First-principles data

MgSiPAs in I212121; DFT-r2SCAN; lowest q = 0 optical phonon frequency ν_opt (minus sign if imaginary) 104.0 cm-1; αV/3 (300 K) 3.785 ×10⁻⁶ K⁻¹; Grüneisen coefficient at a temperature of 300 K 0.506; isobaric heat capacity at 300 K 85.84 J/(mol K); standard entropy at 298.15 K 99.88 J/(mol K)